r2SCAN run on monoclinic Ba3LaIr2O9 (C2/c) finished: cell volume V (60 atoms) = 924.0 Å³, volume per atom = 15.40 Å³
r2SCAN run on UAu2In (Fm-3m) finished: volume of the conventional unit cell (16 atoms) = 350.9 Å³
LDA run on rhombohedral ordered In0.75Al0.25P0.25As0.75 (R3m) finished: unit cell volume (hexagonal axes) = 613.2 Å³, number of atoms in the cell = 24
SevenNet-l3i5 (machine-learned potential) run on cubic Zr2MoPt (Fm-3m) finished: volume of the conventional unit cell = 296.1 Å³, number of formula units Z = 4, volume per atom = 18.51 Å³